DFT-r2SCAN predicts that Ba<sub>5</sub>Nb<sub>2</sub>O<sub>10</sub> (Cmc2<sub>1</sub>) has a NN Nb–O separation of 1.88 Å and a NN Ba–O separation of 2.48 Å.
DFT-r2SCAN predicts that RhAu<sub>7</sub> (Fm-3m) has an E<sub>form</sub> of 0.1 eV/atom.
DFT-r2SCAN gives AgMgAlCl6 (P-31c) an electric field gradient V<sub>zz</sub> at Al of 0.016 ×10²¹ V/m², an Al-site field-gradient asymmetry parameter of 0.00, an absolute value of the nuclear quadrupole coupling constant of aluminum of 0.058 MHz, a highest-frequency Al NQR line of 0.017 MHz, an electric field gradient V<sub>zz</sub> at Cl of -10.3 ×10²¹ V/m² and a Cl-site field-gradient asymmetry parameter of 0.90.
r²SCAN+U gives monoclinic double perovskite strontium cobalt tungstate an average cobalt spin moment with its induced spin polarisation included of 3 μ_B.
DFT-HSE06 predicts that Sr<sub>2</sub>PtBiN (P4/mmm) has a computed electronic band gap of 0.0 eV.
DFT-r2SCAN gives La<sub>3</sub>NiPd<sub>3</sub> (Imm2) a n(Pd 4d) per atom summed over filled states of 9.2 and an E<sub>F</sub>-referenced center of mass of the occupied Pd 4d partial DOS of -3.35 eV.
DFT-r2SCAN gives Co<sub>3</sub>InGe<sub>2</sub> (P6/mmm) an imaginary part of the interband dielectric function at 3 eV of 10 and an imaginary part of the interband dielectric function at 5 eV of 14.
DFT-r2SCAN predicts that Mn2Pt3Cu (Pmmm) has a C<sub>11</sub> of 315 GPa, a C<sub>12</sub> of 160 GPa, a C<sub>13</sub> of 89.1 GPa, a C<sub>22</sub> of 257 GPa, a C<sub>23</sub> of 158 GPa and a C<sub>33</sub> of 327 GPa.
GW (G0W0@r²SCAN) gives BaDy<sub>2</sub>O<sub>4</sub> (Pnma) (remark: 4f levels left out) a computed electronic band gap of 5.4 eV.
DFT-r2SCAN gives Fe<sub>15</sub>Co<sub>12</sub>Cu<sub>2</sub>Ga<sub>3</sub> (P-4m2) an average volume per atom of 12 Å^3/atom.
DFT-r2SCAN predicts that Pt<sub>2</sub>Cu<sub>3</sub>Zn<sub>8</sub> (C2/m) has a spectral position of the reflectivity minimum of 440 nm and a reflectance at the dip minimum of 49 %.
r²SCAN+rVV10 predicts that Rb<sub>3</sub>AuAt<sub>2</sub> (Immm) has a n(Rb 4p) per atom summed over filled states of 6.0, a rubidium 4p band centre (filled states only, valence band top at zero) of -9.85 eV, a n(Au 5d) per atom summed over filled states of 10, a gold 5d band centre (filled states only, valence band top at zero) of -0.93 eV, a n(At 6p) per atom summed over filled states of 5.7 and an astatine 6p band centre (filled states only, valence band top at zero) of -0.59 eV.
DFT-r2SCAN gives Na<sub>2</sub>RhF<sub>8</sub> (C2/m) a CBM effective mass of 47.00 m_e.
DFT-r2SCAN predicts that ordered ZnGa<sub>4.5</sub>Al<sub>0.5</sub> (P4/mmm) has a color coordinate L* of 96, a color coordinate a* of -1, a b* (CIELAB color) of -1 and a chroma C* of 1.
DFT-r2SCAN predicts that Zr3Ru4Al (R-3m) has an unscreened free-electron (Drude) plasma energy of 4.15 eV, a smallest principal Drude plasma energy ħω_p of 4.05 eV, a lowest volume plasmon energy E<sub>p</sub> of 14.47 eV, a total solar absorptance of an opaque surface of 48 %, a daylight transmittance of a 10 nm film of 20 % and a spectral extent of optical hyperbolicity of 0.00 eV.
DFT-r2SCAN predicts that TiNbCP (P-3m1) has an imaginary part of the interband dielectric function at 0.5 eV of 67, an imaginary part of the interband dielectric function at 0.75 eV of 50, an imaginary part of the interband dielectric function at 1 eV of 40, an imaginary part of the interband dielectric function at 1.25 eV of 32, an imaginary part of the interband dielectric function at 1.5 eV of 28 and an imaginary part of the interband dielectric function at 2 eV of 20.